Computed values

formula; symmetry; functional; result
germanium ditelluride; #60; HSE; "cell volume V 368.2 Å³; number of formula units Z 4"
Mo1 Pt4 V1; #47; r²SCAN; cell volume V (6 atoms) 88.88 Å³
In2 Rb1 Se4 Tl1; #187; GGA-PBEsol; cell volume V (Z = 1) 217.1 Å³
Ga4 Mn1; #229; r2SCAN+D3; cell volume V (10 atoms) 170.0 Å³